film of PdGa on Si(110) | r2SCAN | specific interfacial energy 0.83 J/m²